DFT results

[PBEsol+DMFT at 600 K with a fixed double counting] Co13Ir2Pd2B2 in P2/m, no. 10, double counting: fixed, bands: pbesol, kelvin: 600: magnetic-ion contribution to the states at the poorer edge of the DMFT gap (0 if there is no gap or a wide band sets it) = 0.00 %, DMFT lasting moment m averaged over the Co sites = 1.16 μ_B
[r²SCAN+DMFT at 600 K with a fixed double counting] KFe2GeN in Cmcm, no. 63: magnetic-ion contribution to the states at the poorer edge of the DMFT gap (0 if there is no gap or a wide band sets it) = 0.00 %
[r²SCAN+DMFT at 600 K with a fixed double counting] NiPd2Cu in P4/mmm, no. 123, double counting: fixed, bands: r2scan, kelvin: 600: magnetic-ion contribution to the states at the poorer edge of the DMFT gap (0 if there is no gap or a wide band sets it) = 0.00 %
[PBEsol+DMFT at 600 K with a fixed double counting] HoVB4 in Pbam, no. 55 (remark: 4f levels left out): magnetic-ion contribution to the states at the poorer edge of the DMFT gap (0 if there is no gap or a wide band sets it) = 0.00 %
[r²SCAN+DMFT at 600 K] rubidium tetratitanate (Rb2Ti4O9) in C2/m, no. 12: magnetic-ion contribution to the states at the poorer edge of the DMFT gap (0 if there is no gap or a wide band sets it) = 0.00 %
[r²SCAN+DMFT at 600 K with a fixed double counting] TmFe4B in P6/mmm, no. 191 (remark: 4f levels left out; 4f moments left out): magnetic-ion contribution to the states at the poorer edge of the DMFT gap (0 if there is no gap or a wide band sets it) = 0.00 %, DMFT lasting moment m averaged over the Fe sites = 1.07 μ_B
[r²SCAN+DMFT at 600 K with a fixed double counting] Fe3Co4Ge in P4/mmm, no. 123, double counting: fixed, bands: r2scan, kelvin: 600: magnetic-ion contribution to the states at the poorer edge of the DMFT gap (0 if there is no gap or a wide band sets it) = 0.00 %
[PBEsol+DMFT at 600 K with a fixed double counting] Nb3Mn in Immm, no. 71: magnetic-ion contribution to the states at the poorer edge of the DMFT gap (0 if there is no gap or a wide band sets it) = 0.00 %